r2SCAN+rVV10 with HSE06 band edges predicts that cubic TiC (100)/monoclinic MnPS3 (001) (remark: this method failed a lab check: a barrier's change between two metals on one substrate) has an n-type Schottky barrier height of 0.59 eV and a p-type Schottky barrier height of 2.40 eV.
r2SCAN+rVV10 with HSE06 band edges predicts that Pm-3m PrMg(110) on P31c Si3N4(10-10) (remark: this method failed a lab check: a barrier's change between two metals on one substrate; 4f levels left out) has an n-type Schottky barrier height of 3.83 eV and a p-type Schottky barrier height of 2.32 eV.
r2SCAN+rVV10 with HSE06 band edges predicts that monolayer MoSe2 supported on Sn (100) (remark: this method failed a lab check: a barrier's change between two contacts, against spectra) has an n-type Schottky barrier height of 0.692 eV and a p-type Schottky barrier height of 1.113 eV.
r2SCAN with HSE06 band edges predicts that Au on top of 4H-SiC (000-1) (remark: this method failed its lab check) has an n-type Schottky barrier height of 1.12 eV and a p-type Schottky barrier height of 2.02 eV. When Au on SiC (4H) is measured, the Schottky barrier for electrons is 1.88 eV (C face, zero-field barrier, I-V) and the Schottky barrier for holes is 1.35 eV (1.2e+16 carriers per cm³, 300 K, p-type, I-V).
r2SCAN+rVV10 with HSE06 band edges gives monolayer MoSe2 supported on Al (100) (remark: this method failed a lab check: a barrier's change between two contacts, against spectra) an n-type Schottky barrier height of 0.689 eV and a p-type Schottky barrier height of 1.12 eV.
r2SCAN with hybrid band edges gives a MgZrO3/4H-SiC stack (remark: a learned potential made the glass; this method failed a lab check: barrier for electrons) an electron barrier height of 0.453 eV.
r2SCAN with HSE06 band edges predicts that Nb3Ir on top of diamond (100) (remark: this method failed its lab check) has an n-type Schottky barrier height of 3.79 eV and a p-type Schottky barrier height of 1.51 eV.
r2SCAN+rVV10 with HSE06 band edges gives body-centered cubic W (110)/B1 MgO (100), fit 2 (remark: this method failed a lab check: a barrier's change between two metals on one substrate) an n-type Schottky barrier height of 3.21 eV and a p-type Schottky barrier height of 3.49 eV.
DFT (r2SCAN) predicts that PtSi(110) contact on Si0.5Ge0.5(111) with Bi at the Ge or Si site of the interface (impurity sheet density 1.25×10¹⁴ cm⁻²) (remark: the Fermi level reaches a band edge; a lone dopant may differ; an idealized interface; this method failed its lab check) has an n-type SBH of 0.61 eV and a p-type Schottky barrier height of -0.02 eV.
r2SCAN+rVV10 with HSE06 band edges gives rutile-type IrO2 (101)/wurtzite-derived Mg2PN3 (100) (remark: this method failed a lab check: a barrier's change between two metals on one substrate) an n-type Schottky barrier height of 3.71 eV and a p-type Schottky barrier height of 1.44 eV.
r2SCAN+rVV10 with HSE06 band edges predicts that Fm-3m Pt(111) on Pbcm PbO(100) (remark: this method failed a lab check: a barrier's change between two metals on one substrate) has an n-type Schottky barrier height of 1.17 eV and a p-type Schottky barrier height of 1.73 eV. Experiment gives Pt on PbO a Schottky barrier for electrons of 0.95 eV (300 K).
r2SCAN+rVV10 with HSE06 band edges predicts that orthorhombic TiSi (110)/rhombohedral GeTe (11-20) (remark: this method failed a lab check: a barrier's change between two metals on one substrate) has an n-type Schottky barrier height of 0.760 eV.
r2SCAN+rVV10 with HSE06 band edges predicts that orthorhombic Nb3B4 (001)/cubic BP (110) (remark: this method failed a lab check: a barrier's change between two metals on one substrate) has an n-type Schottky barrier height of 1.38 eV and a p-type Schottky barrier height of 0.57 eV.
r2SCAN with HSE06 band edges gives NbGa3 on GaP(001) (remark: this method failed its lab check) an n-type Schottky barrier height of 1.43 eV and a p-type Schottky barrier height of 0.80 eV.
r2SCAN with HSE06 band edges gives V on top of InAlAs2 (001) (remark: this method failed a lab check: a barrier's change between two contacts on one III–V crystal; this method failed a lab check: a barrier's change between two nitrides or other such compounds on Si or Ge) an n-type Schottky barrier height of 0.644 eV and a p-type Schottky barrier height of 0.716 eV.
r2SCAN with HSE06 band edges predicts that Ta3Sb on SiGe(001) (remark: this method failed its lab check) has an n-type Schottky barrier height of 0.75 eV and a p-type Schottky barrier height of 0.28 eV.
r2SCAN+rVV10 with HSE06 band edges gives Au (001) deposited on X2 oxyorthosilicate-type Y2SiO5 (001) an n-type Schottky barrier height of 4.01 eV.
r2SCAN+rVV10 with HSE06 band edges gives Fm-3m Au(100) on P21/c HfO2(11-1) (remark: this method failed a lab check: a barrier's change between two metals on one substrate) an n-type Schottky barrier height of 2.45 eV and a p-type Schottky barrier height of 3.22 eV. As measured, Au on HfO2 has a Schottky barrier for electrons of 3.7 eV (film, internal photoemission).
r2SCAN with hybrid band edges predicts that a Si0.8Zn0.2O1.8/monolayer WSe2 stack (remark: a learned potential made the glass; this method failed its lab check) has an electron barrier height of 1.628 eV and a hole barrier height of 4.891 eV.
r2SCAN with HSE06 band edges predicts that CoAl on top of GaP (100) (remark: this method failed a lab check: a barrier's change between two contacts on one III–V crystal; this method failed a lab check: a barrier's change between two nitrides or other such compounds on Si or Ge) has an n-type Schottky barrier height of 1.22 eV and a p-type Schottky barrier height of 1.02 eV.
r2SCAN+rVV10 with HSE06 band edges gives face-centered cubic Pd (100)/tetragonal SrTiN2 (001) (remark: this method failed a lab check: a barrier's change between two metals on one substrate) an n-type Schottky barrier height of 0.568 eV and a p-type Schottky barrier height of 1.35 eV.
r2SCAN+rVV10 with HSE06 band edges predicts that monolayer WSi2N4 on TaN(110) (remark: the sheet didn't stay whole; this method failed a lab check: a barrier's change between two contacts, against spectra) has an n-type Schottky barrier height of 0.569 eV and a p-type Schottky barrier height of 2.125 eV.
r2SCAN with HSE06 band edges gives Mg2Cu on 6H-SiC(000-1) (remark: this method failed its lab check) an n-type Schottky barrier height of 1.71 eV and a p-type Schottky barrier height of 1.20 eV.
r2SCAN+rVV10 with HSE06 band edges gives cubic ErSb (100)/half-Heusler LiAlSi (110) (remark: this method failed a lab check: a barrier's change between two metals on one substrate; 4f levels left out) an n-type Schottky barrier height of 0.29 eV and a p-type Schottky barrier height of 0.17 eV.
r2SCAN+rVV10 with HSE06 band edges predicts that P6/mmm TiB2(10-12) on I4/mmm K2HgO2(001) (remark: this method failed a lab check: a barrier's change between two metals on one substrate) has an n-type Schottky barrier height of 0.98 eV and a p-type Schottky barrier height of 2.30 eV.
r2SCAN with hybrid band edges gives a Ho0.7Si0.3O1.65/GaN stack (remark: a learned potential made the glass; this method failed a lab check: barrier for electrons; 4f levels left out) an electron barrier height of 2.133 eV.
r2SCAN with HSE06 band edges predicts that CaAl2 on top of AlN (000-1) (remark: this method failed its lab check) has an n-type Schottky barrier height of 1.47 eV and a p-type Schottky barrier height of 4.14 eV.
r2SCAN with HSE06 band edges gives Sn on top of AlN (000-1) (remark: this method failed its lab check) an n-type Schottky barrier height of 3.03 eV and a p-type Schottky barrier height of 2.57 eV.
r2SCAN with HSE06 band edges predicts that PdCoO2 on top of InAlP2 (001) (remark: this method failed a lab check: a barrier's change between two contacts on one III–V crystal; this method failed a lab check: a barrier's change between two nitrides or other such compounds on Si or Ge) has an n-type Schottky barrier height of 1.20 eV and a p-type Schottky barrier height of 1.03 eV.
r2SCAN+rVV10 with HSE06 band edges gives P63/mmc Hf(10-10) on P-1 HfZrO4(001) [baddeleyite (001)] (remark: this method failed a lab check: a barrier's change between two metals on one substrate) an n-type Schottky barrier height of 0.73 eV and a p-type Schottky barrier height of 4.64 eV.
r2SCAN with HSE06 band edges gives Al on top of ZnSe (001) (remark: this method failed a lab check: a barrier's change between two contacts on one III–V crystal; this method failed a lab check: a barrier's change between two nitrides or other such compounds on Si or Ge) an n-type Schottky barrier height of 0.54 eV and a p-type Schottky barrier height of 1.75 eV. In the lab, Al on ZnSe shows a Schottky barrier for electrons of 0.75 eV (300 K, n-type, highest reported value) and a Schottky barrier for holes of 1.94 eV (interface Fermi level relative to valence band maximum).
r2SCAN+rVV10 with HSE06 band edges predicts that CsCl-type TiTc (110)/cubic InP (110) (remark: this method failed a lab check: a barrier's change between two metals on one substrate) has an n-type Schottky barrier height of -0.03 eV and a p-type Schottky barrier height of 1.41 eV.